Simulation summary

YCuAsO (P4/nmm) by DFT (r2SCAN) => ΔEf -1.90 eV/atom
Cu₂HgSiSeTe₃ (P1) by DFT (PBEsol) => total energy with respect to the Cm configuration with 67% unlike-atom pairs 18.64 meV/atom
WN(101̄2) [P6̄m2] on top of ZrPtGe(100) [Pnma] by r²SCAN+rVV10 => shortest distance across the interface 2.36 Å
Mo3S4SeTe (Cm) by GFN1-xTB (tight binding) (remark: doubtful: it relaxed to a cell whose proportions differ from the given one's by over 8%) => bulk modulus B0 63 GPa
non-crystalline Al₅₀N₅₀, S substituting for N by hybrid DFT (HSE06) (remark: this method failed its lab check in oxides; a learned potential made the glass; the carrier often lies away from the defect) => σ of ε(+2/+1) − E_VBM over sites 0.21 eV, σ of ε(+1/0) − E_VBM over sites 0.39 eV, σ of ε(0/-1) − E_VBM over sites 0.37 eV, σ of ε(+1/-1) − E_VBM over sites 0.32 eV
Pt-In-Bi compound Pt₄InBi₁₂ (Im3̄) by r²SCAN+rVV10 => bulk modulus B0 78 GPa
scheelite-type yttrium orthovanadate by DFT (r2SCAN) => implicit (volume expansion) part of the temperature derivative of the energy gap at room temperature -0.02 meV/K, band gap shift due to zero-point lattice expansion -7 meV, lattice-expansion term of the band-gap renormalisation at room temperature -9 meV
RhTe₆I₃ (R3̄c) by r²SCAN+rVV10 => dE_g/dP -65.4 meV/GPa, calculated slope of Eg versus the natural logarithm of volume 1.22 eV, calculated change in the smallest direct energy gap per unit volumetric strain 1.22 eV, bulk modulus of elasticity 18.7 GPa
Er₂Mo₂C₃ (erbium molybdenum carbide) (C2/m) by DFT (r2SCAN) => R at λ = 450 nm 37 %, R at λ = 550 nm 45 %, R at λ = 633 nm 50 %, R at λ = 650 nm 50 %
AcAmN₂ (actinium americium nitride) (R3̄m) by DFT (r2SCAN) => avg. Im ε_inter for λ from 800 to 2500 nm 10
Zr₂Ti₄GeAs₂ (Amm2), under biaxial strain of +3% in the (001) plane by LAK => electronic density of states near the Fermi level (within about 0.2 eV) 0.375 states/eV per atom
LaZrTe3 (C2/m) by r²SCAN+rVV10 => elastic stiffness C44 30.7 GPa, elastic stiffness C55 32.7 GPa, elastic stiffness C66 31.2 GPa, elastic stiffness C15 -12.7 GPa, elastic stiffness C25 -1.8 GPa, elastic stiffness C35 2.4 GPa
Zn-Ga-Al compound Zn₅Ga₈Al (I4̄) by DFT (r2SCAN) => interband contribution to ε2 at 0.5 eV 146, interband contribution to ε2 at 0.75 eV 117, interband contribution to ε2 at 1 eV 112, interband contribution to ε2 at 1.25 eV 97, interband contribution to ε2 at 1.5 eV 78, interband contribution to ε2 at 2 eV 41
Cs₂TeO₃ (cesium tellurite) (P321) by DFT (r2SCAN) => ordinary refractive index 1.709, refractive index for light polarized along the c axis 1.672
Y-Ti-Pt-In compound Y₂TiPt₂In₃ (Amm2) by DFT (r2SCAN) => avg. Bader vol. (Y) 15.2 Å3, avg. Bader vol. (Ti) 11.7 Å3, avg. Bader vol. (Pt) 26.7 Å3, avg. Bader vol. (In) 25.7 Å3
Tl₂In₂SnI₆ (thallium indium tin iodide) (C2/m) by r²SCAN+rVV10 => per-atom electron population of the occupied Sn(5s) states 2.0, DOS-weighted average of E − E_VBM over occupied Sn 5s states -5.73 eV, per-atom electron population of the occupied Sn(5p) states 1.6, per-atom electron population of the occupied I(5p) states 5.2, DOS-weighted average of E − E_VBM over occupied I 5p states -2.24 eV
EuBi₃O₄Cl₃ (I4mm) by r²SCAN+rVV10 => per-atom electron population of the occupied Eu(5d) states 1.0, barycentre of the filled part of the Eu 5d band referenced to the Fermi energy -5.22 eV, per-atom electron population of the occupied Eu(4f) states 6.6, barycentre of the filled part of the Eu 4f band referenced to the Fermi energy -0.48 eV, per-atom electron population of the occupied Bi(6s) states 1.8, barycentre of the filled part of the Bi 6s band referenced to the Fermi energy -11.47 eV
Ba3HfF10 (Cmcm), Hf on Ba's site, site 4c at 0 0.11 0.25 by hybrid DFT (HSE06) => (2+/0) defect level above the top of the valence band 7.38 eV, (2+/0) defect level below the bottom of the conduction band 1.58 eV, (0/-) defect level above the top of the valence band 8.25 eV, (0/-) defect level below the bottom of the conduction band 0.71 eV, (-/2-) defect level above the top of the valence band 8.73 eV, (-/2-) defect level below the bottom of the conduction band 0.22 eV
Mo-Ru-Be compound Mo₃RuBe₈ (P3m1) by DFT (r2SCAN) => orbital-resolved DOS at EF for Mo 4d (eV⁻¹ per Mo atom) 0.67, orbital-resolved DOS at EF for Ru 4d (eV⁻¹ per Ru atom) 0.61
Sr-Pd-Sn compound Sr₂Pd₉Sn₄ (P3̄m1) by DFT (r2SCAN) => calculated band gap in the presence of spin-orbit coupling 0.00 eV
LiErSe₂ (lithium erbium selenide) (R3̄m), (0001) surface plane, half a plane of Li termination above Se, from the bulk band edges by hybrid DFT (HSE06) (remark: 4f levels left out) => surface electron affinity χ 2.42 eV
ScSi₂ (scandium disilicide) (I4₁/amd) by DFT (r2SCAN) => superconducting critical temperature Tc at μ* = 0.10 3.4 K, superconducting critical temperature Tc at μ* = 0.16 0.99 K
K₄ReN₃ (potassium rhenium nitride) (C2/c) by DFT (r2SCAN) => calculated direct band gap with SOC 2.88 eV
sulvanite-type copper vanadium selenide, Mo substituting for vanadium, in the growth regime where the defect forms most readily by r²SCAN with HSE06 band edges (remark: further charges may be stable) => ΔHf (EF = E_VBM + Eg/2) 0.18 eV